First-principles data

We ran PBE+D3(BJ) on Bi₂Sb₂Se₃S₃ (Cm) and found that its volume of the conventional unit cell is 522.9 Å³, its number of atoms in the cell is 20 and its volume per atom is 26.15 Å³.
We ran r2SCAN+rVV10 on SmCrO4Br (C2/m) and found that its volume of the conventional unit cell is 478.2 Å³, its number of atoms in the cell is 28 and its volume per atom is 17.08 Å³.
When HfGeTi₂O₈ (Pmm2) is calculated with r2SCAN+rVV10, the volume of the conventional unit cell (Z = 1) is 130.4 Å³.
When Li₂NiN (Cmcm) is calculated with PBEsol, the volume of the conventional unit cell (16 atoms) is 163.0 Å³.
We ran r2SCAN+rVV10 on Al3IrTe6 (P-31c) and found that its volume of the conventional unit cell (20 atoms) is 751.8 Å³ and its volume per atom is 37.59 Å³.
When KCl₃ (P2/m) is calculated with r2SCAN, the volume of the conventional unit cell (4 atoms) is 130.7 Å³.
When FeNbF6 (Fm-3m) is calculated with rVV10, the volume of the conventional unit cell (32 atoms) is 530.3 Å³.
When BaTa7O9 (P4/mmm) is calculated with r2SCAN, the volume of the conventional unit cell is 217.9 Å³ and the number of formula units Z is 1.
We ran SevenNet-l3i5 (machine-learned potential) on CeIr3B (Pm-3m) and found that its volume of the conventional unit cell (Z = 1) is 78.59 Å³.
When marcasite-type RuAs₂ is calculated with AM05, the volume of the conventional unit cell (6 atoms) is 99.32 Å³.
We ran r2SCAN on Mg₃Si₄O₁₀F₂ (P1̄) and found that its volume of the conventional unit cell (19 atoms) is 227.4 Å³.
We ran PET-OMat-S (machine-learned potential) on Nb4Ru5Al (P4/mmm) and found that its volume of the conventional unit cell (10 atoms) is 156.0 Å³.
When TaPt (P4/mmm) is calculated with HISS, the volume of the conventional unit cell is 31.77 Å³ and the number of atoms in the cell is 2.
We ran r2SCAN on Ti₂Mo₃Al₅ (C2/m) and found that its volume of the conventional unit cell (20 atoms) is 305.8 Å³.
When Ga4BAs3Sb2 (Cm) is calculated with r2SCAN, the volume of the conventional unit cell is 457.6 Å³ and the number of formula units Z is 2.
When w-BN (P6₃mc) is calculated with PBEsol, the volume of the conventional unit cell (4 atoms) is 23.54 Å³ and the volume per atom is 5.886 Å³.
When Sr₆CaAl₄O₁₂Te (P4/mmm) is calculated with r2SCAN, the volume of the conventional unit cell is 335.8 Å³, the number of atoms in the cell is 24 and the volume per atom is 13.99 Å³.
When CrTiCoSi (F4̄3m) is calculated with SevenNet-0 (machine-learned potential), the volume of the conventional unit cell is 197.2 Å³, the number of formula units Z is 4 and the volume per atom is 12.32 Å³.
We ran PET-OMat-S (machine-learned potential) on Y2Ni2Te (P-6m2) and found that its volume of the conventional unit cell (5 atoms) is 111.7 Å³.
We ran r2SCAN on UPtP2 (P4/nmm) (remark: doubtful) and found that its volume of the conventional unit cell is 139.3 Å³ and its number of formula units Z is 2.
We ran PBEsol on Y2V2O7 (Fd-3m) and found that its volume of the conventional unit cell is 984.4 Å³ and its number of atoms in the cell is 88.
We ran HSE06 on VCuAs (P4/nmm) and found that its volume of the conventional unit cell is 84.74 Å³ and its number of atoms in the cell is 6.
We ran PBEsol on Al3BN2P2 (P-4m2) and found that its volume of the conventional unit cell (8 atoms) is 102.8 Å³.
We ran HSEsol on MgNb₂Ni₃ (P4/mmm) and found that its volume of the conventional unit cell (Z = 1) is 80.60 Å³.
When SrLa₃MgAlO₈ (Amm2) is calculated with HSE06, the volume of the conventional unit cell is 365.7 Å³ and the number of formula units Z is 2.
When Cu2NiSiO4 (P2/m) is calculated with PBEsol, the volume of the conventional unit cell is 79.21 Å³ and the number of atoms in the cell is 8.
We ran SCAN on YB6 (Pm-3m) and found that its volume of the conventional unit cell (7 atoms) is 67.93 Å³.
When Sr₂PbSnO₆ (P4/mmm) is calculated with r2SCAN, the volume of the conventional unit cell (Z = 1) is 143.2 Å³.
We ran HSE06 on Sr3Y(BO3)3 (R-3) and found that its volume of the conventional unit cell (hexagonal axes, Z = 6) is 1267 Å³.
We ran optB86b-vdW on AlB2-type ScB₂ and found that its volume of the conventional unit cell is 29.93 Å³, its number of formula units Z is 1 and its volume per atom is 9.978 Å³.
When Sr₄GeSi₃O₈(OH)₈ (P2) is calculated with r2SCAN, the volume of the conventional unit cell (32 atoms) is 352.6 Å³.
We ran HSE06 on AgIr₇ (P4/mmm) and found that its volume of the conventional unit cell is 115.2 Å³, its number of atoms in the cell is 8 and its volume per atom is 14.40 Å³.